First-principles data

1. As6 Bi1 Cs3 Se12 (space group P-3): DFT-r2SCAN unit cell volume 745.9 Å³, number of atoms in the cell 22, volume per atom 33.90 Å³